Simulation summary

Q: What does GGA-PBEsol give for Co$_{5}$Fe$_{2}$Ge [No. 55]?
A: The magnetic moment is 10.70 μB per formula unit.

Q: What does r2SCAN+U give for MnBa$_{2}$F$_{7}$ [No. 108]?
A: The magnetic moment is 0.00 μB per formula unit.

Q: What does r2SCAN+D4 give for SiNH$_{6}$F$_{2}$ [No. 147]?
A: The magnetic moment is 0.00 μB per formula unit.

Task: estimate the r²SCAN result for Ca$_{3}$SbBO$_{3}$ [No. 194].
Answer: magnetic moment 0.00 μB per formula unit

Q: What does r2SCAN+rVV10 give for CdBi$_{2}$O$_{6}$ [No. 162]?
A: The magnetic moment is 0.00 μB per formula unit.

Task: estimate the r²SCAN result for LiBaPO4 [P63].
Answer: magnetic moment 0.00 μB per formula unit

Q: What does HSEsol give for alpha-MnAs?
A: The magnetic moment is 3.99 μB per formula unit.

Q: What does r²SCAN give for FeTe [No. 38]?
A: The magnetic moment is 0.00 μB per formula unit.

Task: estimate the r2SCAN+rVV10 result for ZnTl$_{2}$Cl$_{4}$ [No. 14].
Answer: magnetic moment 0.00 μB per formula unit

Task: estimate the r²SCAN result for AlCo$_{3}$Fe$_{2}$ [No. 65].
Answer: magnetic moment 10.00 μB per formula unit

Q: What does r2SCAN+rVV10 give for NaLa6OsI12 [R-3]?
A: The magnetic moment is 0.00 μB per formula unit.

Task: estimate the r²SCAN result for Pb$_{2}$CaO$_{3}$ [No. 47].
Answer: magnetic moment 0.00 μB per formula unit

Q: What does GGA-PBE give for Ta$_{2}$NiS$_{5}$ [No. 63]?
A: The magnetic moment is 0.00 μB per formula unit.

Q: What does r2SCAN+rVV10 give for SnRb$_{2}$I [No. 121]?
A: The magnetic moment is 0.00 μB per formula unit.

Q: What does r²SCAN give for AlHg$_{2}$CuTe$_{4}$ [No. 31]?
A: The magnetic moment is 0.00 μB per formula unit.

Task: estimate the r2SCANh result for SrTeO4 [Pbcn].
Answer: magnetic moment 0.00 μB per formula unit

Q: What does r²SCAN give for Fe$_{4}$MnV$_{5}$ [No. 123] (remark: doubtful; another spin order may be lower)?
A: The magnetic moment is 3.37 μB per formula unit.

Q: What does r2SCAN0 give for FeDyO$_{3}$ [No. 62] (remark: in its own antiferromagnetic order; 4f moments left out)?
A: The magnetic moment is 0.00 μB per formula unit.

Q: What does r²SCAN give for NbAg$_{3}$La$_{2}$Ca$_{3}$F$_{18}$ [No. 6] (remark: the magnetic order is undecided)?
A: The magnetic moment is 2.00 μB per formula unit.

Task: estimate the HSEsol result for Mg$_{5}$BaSb$_{4}$ [No. 156].
Answer: magnetic moment 0.00 μB per formula unit

Q: What does r2SCAN+rVV10 give for InZnCdOF5 [Cmm2]?
A: The magnetic moment is 0.00 μB per formula unit.

Q: What does r²SCAN give for Co$_{3}$Fe$_{2}$Mn [No. 123]?
A: The magnetic moment is 14.01 μB per formula unit.

Q: What does r2SCAN+rVV10 give for IrF$_{3}$ [No. 204]?
A: The magnetic moment is 0.00 μB per formula unit.

Task: estimate the r2SCAN+U result for Ce$_{2}$Tl$_{5}$F$_{12}$ [No. 12].
Answer: magnetic moment 1.00 μB per formula unit

Q: What does GGA-PBEsol give for Co2N [Cmmm]?
A: The magnetic moment is 1.15 μB per formula unit.

Task: estimate the r²SCAN result for HfFeZn2 [Fm-3m].
Answer: magnetic moment 0.00 μB per formula unit

Q: What does HSE give for ZrPbBa$_{2}$O$_{5}$ [No. 44]?
A: The magnetic moment is 0.00 μB per formula unit.

Q: What does r²SCAN give for ZnMnZr$_{2}$ [No. 225]?
A: The magnetic moment is 2.09 μB per formula unit.

Q: What does r²SCAN give for YLi$_{3}$F$_{6}$ [No. 31]?
A: The magnetic moment is 0.00 μB per formula unit.

Q: What does r²SCAN give for MgLaSi [No. 139]?
A: The magnetic moment is 0.00 μB per formula unit.

Task: estimate the r2SCAN+rVV10 result for NaF [No. 63].
Answer: magnetic moment 0.00 μB per formula unit

Task: estimate the r²SCAN result for H$_{3}$O$_{5}$LiS [No. 33].
Answer: magnetic moment 0.00 μB per formula unit